{"compound": "Cs2PaNpSe4", "space_group": "#10", "method": "r²SCAN+rVV10", "per-atom electron population of the occupied Np(5f) states": 4.2, "centroid of the occupied Np 5f PDOS (E_F = 0) [eV]": -1.36, "per-atom electron population of the occupied Se(4p) states": 4.7, "centroid of the occupied Se 4p PDOS (E_F = 0) [eV]": -3.71}
{"compound": "Rb2NaLi2ReO6", "space_group": "C2/m", "method": "r²SCAN", "per-atom electron population of the occupied Rb(4p) states": 5.9, "band center ε_4p − E_VBM of occupied Rb states [eV]": -9.47, "per-atom electron population of the occupied Re(5d) states": 3.8, "band center ε_5d − E_VBM of occupied Re states [eV]": -4.59, "per-atom electron population of the occupied O(2p) states": 5.0, "band center ε_2p − E_VBM of occupied O states [eV]": -1.87}
{"compound": "ordered Sc3Ga0.5Al1.5", "space_group": "#11", "method": "r²SCAN", "per-atom electron population of the occupied Sc(3d) states": 1.9, "centroid of the occupied Sc 3d PDOS (E_F = 0) [eV]": -1.41, "per-atom electron population of the occupied Ga(4s) states": 1.3, "centroid of the occupied Ga 4s PDOS (E_F = 0) [eV]": -6.60, "per-atom electron population of the occupied Ga(4p) states": 2.6, "centroid of the occupied Ga 4p PDOS (E_F = 0) [eV]": -2.23}
{"compound": "MgZn2TeO6", "space_group": "#15", "method": "r²SCAN", "per-atom electron population of the occupied Zn(3d) states": 9.9, "band center ε_3d − E_VBM of occupied Zn states [eV]": -4.19, "per-atom electron population of the occupied Te(5s) states": 0.7, "band center ε_5s − E_VBM of occupied Te states [eV]": -9.50, "per-atom electron population of the occupied Te(5p) states": 1.2, "band center ε_5p − E_VBM of occupied Te states [eV]": -5.34}
{"compound": "C14H21NO4", "space_group": "#2", "method": "r²SCAN+rVV10", "per-atom electron population of the occupied N(2p) states": 2.6, "band center ε_2p − E_VBM of occupied N states [eV]": -6.89}
{"compound": "La3IrGe3", "space_group": "#12", "method": "r²SCAN", "per-atom electron population of the occupied La(5d) states": 2.1, "centroid of the occupied La 5d PDOS (E_F = 0) [eV]": -2.10, "per-atom electron population of the occupied La(4f) states": 0.2, "centroid of the occupied La 4f PDOS (E_F = 0) [eV]": -1.62, "per-atom electron population of the occupied Ir(5d) states": 8.0, "centroid of the occupied Ir 5d PDOS (E_F = 0) [eV]": -2.59}
{"compound": "Nb5PdPt4", "space_group": "#123", "method": "r²SCAN", "per-atom electron population of the occupied Nb(4d) states": 4.2, "centroid of the occupied Nb 4d PDOS (E_F = 0) [eV]": -2.50, "per-atom electron population of the occupied Pd(4d) states": 9.1, "centroid of the occupied Pd 4d PDOS (E_F = 0) [eV]": -3.73, "per-atom electron population of the occupied Pt(5d) states": 8.8, "centroid of the occupied Pt 5d PDOS (E_F = 0) [eV]": -4.23}
{"compound": "Ca2AgWO6", "space_group": "#14", "method": "r²SCAN", "per-atom electron population of the occupied Ag(4d) states": 9.4, "band center ε_4d − E_VBM of occupied Ag states [eV]": -3.16, "per-atom electron population of the occupied W(5d) states": 3.1, "band center ε_5d − E_VBM of occupied W states [eV]": -4.83, "per-atom electron population of the occupied O(2p) states": 5.0, "band center ε_2p − E_VBM of occupied O states [eV]": -2.86}
{"compound": "CsUCl5", "space_group": "C2/c", "method": "r²SCAN+U", "per-atom electron population of the occupied Cs(5p) states": 6.0, "band center ε_5p − E_VBM of occupied Cs states [eV]": -7.01, "per-atom electron population of the occupied U(6d) states": 2.1, "per-atom electron population of the occupied U(5f) states": 2.8, "band center ε_5f − E_VBM of occupied U states [eV]": -0.67, "per-atom electron population of the occupied Cl(3p) states": 5.4}
{"compound": "MgIn6Sn", "space_group": "#123", "method": "r²SCAN", "per-atom electron population of the occupied Sn(5p) states": 2.2, "centroid of the occupied Sn 5p PDOS (E_F = 0) [eV]": -3.20}
{"compound": "La5SbS4", "space_group": "I4/mmm", "method": "r²SCAN+rVV10", "per-atom electron population of the occupied La(5d) states": 2.1, "per-atom electron population of the occupied La(4f) states": 0.2, "centroid of the occupied La 4f PDOS (E_F = 0) [eV]": -2.27, "per-atom electron population of the occupied Sb(5s) states": 1.4, "centroid of the occupied Sb 5s PDOS (E_F = 0) [eV]": -9.28, "per-atom electron population of the occupied Sb(5p) states": 3.5}
{"compound": "Tl2RhF5", "space_group": "#15", "method": "r²SCAN", "per-atom electron population of the occupied F(2p) states": 5.6, "band center ε_2p − E_VBM of occupied F states [eV]": -4.48}
{"compound": "LaYBiTe", "space_group": "#160", "method": "r²SCAN+rVV10", "per-atom electron population of the occupied Bi(6p) states": 3.8, "centroid of the occupied Bi 6p PDOS (E_F = 0) [eV]": -2.64, "per-atom electron population of the occupied Te(5s) states": 1.6, "centroid of the occupied Te 5s PDOS (E_F = 0) [eV]": -12.49, "per-atom electron population of the occupied Te(5p) states": 4.5, "centroid of the occupied Te 5p PDOS (E_F = 0) [eV]": -4.25}
{"compound": "Ba6Zn6ZrS14", "space_group": "#140", "method": "r²SCAN+rVV10", "per-atom electron population of the occupied Ba(5p) states": 6.0, "band center ε_5p − E_VBM of occupied Ba states [eV]": -12.18, "per-atom electron population of the occupied Zn(3d) states": 10, "band center ε_3d − E_VBM of occupied Zn states [eV]": -6.32, "per-atom electron population of the occupied Zr(4d) states": 2.7, "per-atom electron population of the occupied S(3p) states": 5.3}
{"compound": "IrPdSb", "space_group": "#11", "method": "r²SCAN", "per-atom electron population of the occupied Sb(5p) states": 3.2, "centroid of the occupied Sb 5p PDOS (E_F = 0) [eV]": -4.70}
{"compound": "Ba2PdZnAl6", "space_group": "R-3m", "method": "r²SCAN", "per-atom electron population of the occupied Ba(5p) states": 6.0, "centroid of the occupied Ba 5p PDOS (E_F = 0) [eV]": -14.14, "per-atom electron population of the occupied Pd(4d) states": 9.4, "centroid of the occupied Pd 4d PDOS (E_F = 0) [eV]": -4.61, "per-atom electron population of the occupied Zn(3d) states": 9.9, "centroid of the occupied Zn 3d PDOS (E_F = 0) [eV]": -7.54}
{"compound": "Ba6Rh2Au", "space_group": "#162", "method": "r²SCAN", "per-atom electron population of the occupied Ba(5p) states": 6.0, "centroid of the occupied Ba 5p PDOS (E_F = 0) [eV]": -14.02, "per-atom electron population of the occupied Rh(4d) states": 9.1, "centroid of the occupied Rh 4d PDOS (E_F = 0) [eV]": -1.66, "per-atom electron population of the occupied Au(5d) states": 9.9, "centroid of the occupied Au 5d PDOS (E_F = 0) [eV]": -4.54}
{"compound": "C6H4MoN6O8Zn2", "space_group": "#121", "method": "r²SCAN+rVV10", "per-atom electron population of the occupied O(2p) states": 4.6, "band center ε_2p − E_VBM of occupied O states [eV]": -2.65, "per-atom electron population of the occupied N(2p) states": 3.2, "band center ε_2p − E_VBM of occupied N states [eV]": -5.24, "per-atom electron population of the occupied H(1s) states": 0.7, "band center ε_1s − E_VBM of occupied H states [eV]": -6.27}
{"compound": "Au8Ga2Sn", "space_group": "#12", "method": "r²SCAN", "per-atom electron population of the occupied Au(5d) states": 9.7, "centroid of the occupied Au 5d PDOS (E_F = 0) [eV]": -4.59, "per-atom electron population of the occupied Ga(4s) states": 1.4, "centroid of the occupied Ga 4s PDOS (E_F = 0) [eV]": -6.80, "per-atom electron population of the occupied Ga(4p) states": 2.4, "centroid of the occupied Ga 4p PDOS (E_F = 0) [eV]": -4.19}
{"compound": "Tl2UPuS4", "space_group": "P2/m", "method": "r²SCAN+rVV10", "per-atom electron population of the occupied Tl(6s) states": 1.9, "centroid of the occupied Tl 6s PDOS (E_F = 0) [eV]": -5.76, "per-atom electron population of the occupied Tl(6p) states": 0.9, "per-atom electron population of the occupied U(6d) states": 2.1, "per-atom electron population of the occupied U(5f) states": 3.1, "centroid of the occupied U 5f PDOS (E_F = 0) [eV]": -0.82}
{"compound": "AgCuI2", "space_group": "Pmn21", "method": "r²SCAN+rVV10", "per-atom electron population of the occupied Ag(4d) states": 9.9, "band center ε_4d − E_VBM of occupied Ag states [eV]": -3.76, "per-atom electron population of the occupied Cu(3d) states": 9.9, "band center ε_3d − E_VBM of occupied Cu states [eV]": -1.52, "per-atom electron population of the occupied I(5p) states": 5.4, "band center ε_5p − E_VBM of occupied I states [eV]": -3.57}
{"compound": "Sr2MgMoO6", "space_group": "I4/m", "method": "r²SCAN", "per-atom electron population of the occupied Mo(4d) states": 3.3, "band center ε_4d − E_VBM of occupied Mo states [eV]": -4.21, "per-atom electron population of the occupied O(2p) states": 5.1, "band center ε_2p − E_VBM of occupied O states [eV]": -2.02}
{"compound": "La2O2(CO3)", "space_group": "C2/c", "method": "r²SCAN", "per-atom electron population of the occupied O(2p) states": 4.7, "band center ε_2p − E_VBM of occupied O states [eV]": -2.21}
{"compound": "NaLiCoCl4", "space_group": "#5", "method": "r²SCAN+U+rVV10", "per-atom electron population of the occupied Co(3d) states": 7.2, "band center ε_3d − E_VBM of occupied Co states [eV]": -2.81, "per-atom electron population of the occupied Cl(3p) states": 5.7, "band center ε_3p − E_VBM of occupied Cl states [eV]": -1.72}
{"compound": "Ba2Pd6SbAs", "space_group": "R-3m", "method": "r²SCAN", "per-atom electron population of the occupied Ba(5p) states": 6.0, "centroid of the occupied Ba 5p PDOS (E_F = 0) [eV]": -13.84, "per-atom electron population of the occupied Pd(4d) states": 9.4, "centroid of the occupied Pd 4d PDOS (E_F = 0) [eV]": -2.79, "per-atom electron population of the occupied Sb(5s) states": 1.5, "centroid of the occupied Sb 5s PDOS (E_F = 0) [eV]": -10.44}
{"compound": "Ca3CoRhO6", "space_group": "#2", "method": "r²SCAN+U", "per-atom electron population of the occupied Co(3d) states": 7.2, "band center ε_3d − E_VBM of occupied Co states [eV]": -3.62, "per-atom electron population of the occupied Rh(4d) states": 7.0, "band center ε_4d − E_VBM of occupied Rh states [eV]": -3.52, "per-atom electron population of the occupied O(2p) states": 5.2, "band center ε_2p − E_VBM of occupied O states [eV]": -3.13}
{"compound": "VMoCr2", "space_group": "#216", "method": "r²SCAN", "per-atom electron population of the occupied V(3d) states": 3.9, "centroid of the occupied V 3d PDOS (E_F = 0) [eV]": -1.48, "per-atom electron population of the occupied Mo(4d) states": 5.4, "centroid of the occupied Mo 4d PDOS (E_F = 0) [eV]": -2.18, "per-atom electron population of the occupied Cr(3d) states": 5.0, "centroid of the occupied Cr 3d PDOS (E_F = 0) [eV]": -1.87}
{"compound": "triple perovskite Ba3CoTa2O9", "method": "r²SCAN+U", "per-atom electron population of the occupied Ba(5p) states": 5.9, "band center ε_5p − E_VBM of occupied Ba states [eV]": -10.89, "per-atom electron population of the occupied Co(3d) states": 7.2, "band center ε_3d − E_VBM of occupied Co states [eV]": -2.47, "per-atom electron population of the occupied Ta(5d) states": 2.4, "band center ε_5d − E_VBM of occupied Ta states [eV]": -3.91}
{"compound": "Ba6SbPo2I3", "space_group": "C2/m", "method": "r²SCAN+rVV10", "per-atom electron population of the occupied Po(6p) states": 5.4, "centroid of the occupied Po 6p PDOS (E_F = 0) [eV]": -3.38, "per-atom electron population of the occupied I(5p) states": 5.7, "centroid of the occupied I 5p PDOS (E_F = 0) [eV]": -5.55}
{"compound": "Sc2ON", "space_group": "#15", "method": "r²SCAN", "per-atom electron population of the occupied Sc(3d) states": 1.5, "centroid of the occupied Sc 3d PDOS (E_F = 0) [eV]": -4.26, "per-atom electron population of the occupied O(2p) states": 5.0, "centroid of the occupied O 2p PDOS (E_F = 0) [eV]": -6.86, "per-atom electron population of the occupied N(2p) states": 4.2, "centroid of the occupied N 2p PDOS (E_F = 0) [eV]": -4.72}
{"compound": "Sr4CaAu2O8", "space_group": "I4/mmm", "method": "r²SCAN", "per-atom electron population of the occupied Au(5d) states": 8.8, "band center ε_5d − E_VBM of occupied Au states [eV]": -4.40, "per-atom electron population of the occupied O(2p) states": 5.2, "band center ε_2p − E_VBM of occupied O states [eV]": -2.07}
{"compound": "Y3AgIn2", "space_group": "#164", "method": "r²SCAN", "per-atom electron population of the occupied In(5p) states": 2.5, "centroid of the occupied In 5p PDOS (E_F = 0) [eV]": -1.98}